r2SCAN run on LiNbFeSn in F-43m finished: nearest neighbours (Fe–Sn) = 2.65 Å, nearest neighbours (Li–Nb) = 2.65 Å, nearest neighbours (Nb–Fe) = 2.65 Å
HSE06 run on Na3CrV2Te6 in C2/m, No. 12 finished: theoretical gap of one spin = 1.39 eV
r2SCAN+U run on SrCo2V2O8 in I4_1cd, No. 110 finished: mean on site force constant (Sr) = 67 N/m, mean on site force constant (Co) = 172 N/m, mean on site force constant (V) = 771 N/m, mean on site force constant (O) = 231 N/m
r2SCAN+rVV10 run on Sr2Y3Pd9P7 in P-6, No. 174 finished: shear modulus = 49 GPa, Young's modulus = 130 GPa
r2SCAN run on NbH2 on Si(110) finished: interface energy = 0.97 J/m²
r2SCAN+rVV10 with HSE06 band edges run on K6Na3GaSb4 in P63/mmc, Ga on Na's site, in the growth that favours it most (remark: further charges may be stable) finished: formation energy with Fermi level in mid gap = 0.91 eV
r2SCAN with spin–orbit coupling run on TaO2 in I41/a, electrons (remark: The undoped crystal's own electrons and holes change the coefficient by 10 μV/K or more up to 10¹⁹ per cm³ at 600 K and up to 10²⁰ at 900 K, and the second set's often at heavier doping and lower temperature too. Those values hang on the gap, and on giving electrons and holes the same relaxation time. r2SCAN usually makes a gap too narrow. HSE06 gives these bands a gap of 1.07 eV) finished: Seebeck coefficient at 900 K (doping 1e+18 per cm³) = -242 μV/K, Seebeck coefficient at 900 K (doping 1e+19 per cm³) = -254 μV/K, Seebeck coefficient at 900 K (doping 1e+20 per cm³) = -265 μV/K, Seebeck coefficient at 900 K (doping 1e+21 per cm³) = -133 μV/K
r2SCAN+U run on Co3Se4O10Cl2 in C2/m finished: mean electron effective mass = 6.10 m_e
r2SCAN run on CaCu2O4 in Pbcm, No. 57 finished: elastic constant (C44) = 78.2 GPa, elastic constant (C55) = 34.9 GPa, elastic constant (C66) = 29.6 GPa
r2SCAN+U run on Cu2MnO4 in I41/amd (remark: elastically unstable) finished: elastic constant (C11) = 239 GPa, elastic constant (C12) = 65.8 GPa, elastic constant (C13) = 47.9 GPa, elastic constant (C33) = 65.2 GPa, elastic constant (C44) = 23.8 GPa, elastic constant (C66) = -3.9 GPa
MACE-MPA-0 (machine-learned potential) run on W2B3 in Cmcm finished: formation energy = -0.24 eV/atom
the study of adsorption in HSE06+D4 (starting from r2SCAN's structures) run on HgGa4Sb4Te in R3m, (11-20) surface finished: adsorption energy of O by HSE06+D4 = 0.80 eV, adsorption energy of S by HSE06+D4 = -0.40 eV, adsorption energy of O less that of S by HSE06+D4 = 1.206 eV
r2SCAN with HSE06 band edges run on largely disordered NiTa on amorphous HfO2 (remark: a learned potential made the glass; doubtful) finished: hole barrier = 4.025 eV
vdW-DF2 run on Nb2CSi in Imm2 finished: volume = 14.0 Å³/atom
r2SCAN run on Sc6SiTe3Se2 in C2/m finished: electrons per atom (filled shells, Sc 3d) = 1.9, band centre from the Fermi level (filled shells, Sc 3d) = -2.77 eV, electrons per atom (filled shells, Si 3p) = 3.4, band centre from the Fermi level (filled shells, Si 3p) = -2.45 eV, electrons per atom (filled shells, Te 5s) = 1.7, band centre from the Fermi level (filled shells, Te 5s) = -12.45 eV
r2SCAN run on TmCuSi(10-10) slab in P6_3/mmc, No. 194, CuSi-terminated, with 2 Tm beneath finished: work function = 4.35 eV
HSE06+D3 run on PoBiBr in P3m1, No. 156 finished: onset of strong absorption (10 per μm) = 2.178 eV, reflectance at 589 nm = 36.04 %, refractive index at 589 nm = 3.960, extinction coefficient at 589 nm = 0.405, refractive index at 193 nm = 0.640, extinction coefficient at 193 nm = 1.677
r2SCAN run on Hf2Nb2C3 in C2/m, No. 12 finished: field gradient Vzz (Hf) = 13.5 ×10²¹ V/m², field gradient's asymmetry (Hf) = 0.11, quadrupole coupling size (Hf) = 1096 MHz, highest NQR line (Hf) = 235 MHz, field gradient Vzz (Nb) = -10.8 ×10²¹ V/m², field gradient's asymmetry (Nb) = 0.36
r2SCAN+rVV10 run on Ba2Si5N8 in Pmn2_1, No. 31 finished: net magnetic moment = 0.00 μB/atom
r2SCAN+rVV10 run on SbTe3 in P4/mmm finished: absorption of a small sphere in water (400 to 700 nm) = 3.4 μm²/μm³, absorption of a small sphere in water (700 to 1350 nm) = 0.51 μm²/μm³
PET-OMat-S (machine-learned potential) run on Ag4Cd2InGa in Cmmm finished: lowest optical phonon at the zone centre (negative if imaginary) = 38.14 cm⁻¹
MEAM (force field) run on Cr3Ni in Pm-3n, No. 223 finished: volume = 12.1 Å³/atom
r2SCAN run on Pt4AuIn in P21/m finished: resistivity times mean free path along worst axis = 12.8 ×10⁻¹⁶ Ω m²
r2SCAN+rVV10 run on Ca2P2S6 in R-3, No. 148 finished: electron density of states mass = 4.0 m_e, effective density of conduction states at 300 K = 2e+20 per cm³, distance to the next conduction band = 0.73 eV, hole mass = 2.0 m_e, hole density of states mass = 5.8 m_e, effective density of valence states at 300 K = 3.5e+20 per cm³
r2SCAN+rVV10 run on CsTaSe3 in P63mc finished: volume = 30.1 Å³/atom
HSE06 run on Tl2PaWO6 in Fm-3m, No. 225 finished: sizes of the largest moments within atomic spheres (W) = 0.38 μB, sizes of the largest moments within atomic spheres (Pa) = 0.16 μB
r2SCAN+rVV10 with HSE06 band edges run on cubic Au(100) on cubic MgSe(100) (remark: this method failed a lab check: a barrier's change between two metals on one substrate) finished: electron barrier = 0.936 eV, hole barrier = 1.60 eV
r2SCAN run on Pt5AgP2 in Immm, No. 71 finished: states at the Fermi level per eV per atom of its element (Pt 5d) = 0.41, states at the Fermi level per eV per atom of its element (Ag 4d) = 0.037, states at the Fermi level per eV per atom of its element (P 3p) = 0.43
r2SCAN+U run on Ca3Ti5O12 in C2/c finished: gap slope with pressure = -16.5 meV/GPa, theoretical gap slope with log volume = 2.03 eV, theoretical least direct gap slope with log volume = 2.09 eV, log moment slope with log volume = 0.17, hydrostatic bulk modulus = 123 GPa
HSE06 with spin–orbit coupling run on Ga0.875In0.125N/GaN heterojunction on a (10−10) GaN substrate finished: electron barrier from the first layer into the second = 0.308 eV, theoretical first layer's gap = 2.769 eV, theoretical second layer's gap = 3.222 eV
r2SCAN run on Ca2RhSi3 in Fmmm, No. 69 finished: permittivity at 633 nm (ε1) = -0.48, permittivity at 633 nm (ε2) = 12
r2SCAN+U run on K2U(PO4)2 in P-3, No. 147 finished: mean Bader basin volume (K) = 20.4 Å³, mean Bader basin volume (U) = 17.4 Å³, mean Bader basin volume (P) = 2.8 Å³, mean Bader basin volume (O) = 17.5 Å³